Calculated properties

Calculations on CaUO4 in Fd-3m with DFT-r2SCAN yield a volume of the conventional unit cell of 1215 Å³ and a number of atoms in the cell of 96.
Calculations on CdZrH6 in R-3m with DFT-PBEsol yield a unit-cell volume (hexagonal axes, Z = 3) of 176.9 Å³ and a volume per atom of 7.372 Å³.
Calculations on RbAlGeO4 in Pna2_1 with DFT-r2SCAN yield a conventional cell volume of 453.3 Å³ and a number of atoms in the cell of 28.
Calculations on C23H11F5Se2S2 in P-1 with PBEsol+D3 yield a volume of the conventional unit cell of 956.8 Å³, a number of formula units Z of 2 and a volume per atom of 11.13 Å³.
Calculations on Y3Co2Ni7 in R-3m with DFT-r2SCAN yield a unit-cell volume (hexagonal axes) of 513.4 Å³, a number of formula units Z of 3 and a volume per atom of 14.26 Å³.
With DFT-r2SCAN, we obtain for LuVRh2SbAs in P-4m2 a cell volume of 112.6 Å³, a number of formula units Z of 1 and a volume per atom of 18.77 Å³.
Calculations on Tb19As7Se18 in Cm with r²SCAN+rVV10 yield a cell volume V of 2417 Å³ and a number of atoms in the cell of 88.
Calculations on Cu4Bi2O in C2/m with r²SCAN+rVV10 yield a unit-cell volume of 2595 Å³ and a number of atoms in the cell of 154.
Calculations on La3(TeO6)(BO3) in P63 with DFT-r2SCAN yield a cell volume V of 392.6 Å³ and a number of formula units Z of 2.
Calculations on ordered Hg0.5Zn0.5S in Pmn2_1 with Stillinger-Weber (force field) yield a unit-cell volume (8 atoms) of 178.7 Å³ and a volume per atom of 22.34 Å³.
With DFT-HSE06, we obtain for CaScSb2 in I4/mmm a volume of the conventional unit cell (16 atoms) of 455.5 Å³.
Calculations on NiInC in I4/mmm with DFT-r2SCAN yield a volume of the conventional unit cell of 388.8 Å³, a number of atoms in the cell of 24 and a volume per atom of 16.20 Å³.
With PBE+U, we obtain for RbInVO4 in Imm2 a cell volume (Z = 4) of 587.7 Å³.
Calculations on IrCu in P-6m2 with DFT-PBE yield a unit cell volume of 27.00 Å³ and a number of formula units Z of 1.
With r²SCAN+rVV10, we obtain for Sn3S2Se2Te2 in P3m1 a unit-cell volume of 244.9 Å³ and a number of formula units Z of 1.
Calculations on Mg2Co3Fe3C2 in P-4m2 with DFT-r2SCAN yield a unit-cell volume of 112.9 Å³ and a number of atoms in the cell of 10.